Calculated properties

Within r2SCAN, Ca3GaAs3 (Pnma) is found to have a mean longitudinal polar phonon of 27 meV.

Within r2SCAN, Zn4Ga5Al2 (Immm) is found to have an electrons per atom (filled shells, Al 3p) of 1.9 and a band centre from the Fermi level (filled shells, Al 3p) of -4.59 eV.

Within r2SCAN+rVV10, TaNbW2S8 (Pmm2, orthorhombic) is found to have a field gradient Vzz (Ta) of -14.8 ×10²¹ V/m², a field gradient's asymmetry (Ta) of 0.15, a quadrupole coupling size (Ta) of 1134 MHz, a highest NQR line (Ta) of 243 MHz, a field gradient Vzz (Nb) of -5.77 ×10²¹ V/m² and a field gradient's asymmetry (Nb) of 0.01.

Within r2SCAN, MnBAsO (Pmc2_1, orthorhombic) is found to have a volume of 15 Å³ per atom.